Simulation summary

monoclinic TlIn₂Ga₃I₆ in C2/m, #12 by r²SCAN+rVV10 => field gradient Vzz (Tl) -2.23 ×10²¹ V/m², field gradient's asymmetry (Tl) 0.09, field gradient Vzz (In) -0.84 ×10²¹ V/m², field gradient's asymmetry (In) 0.03, quadrupole coupling size (In) 15.7 MHz, highest NQR line (In) 2.61 MHz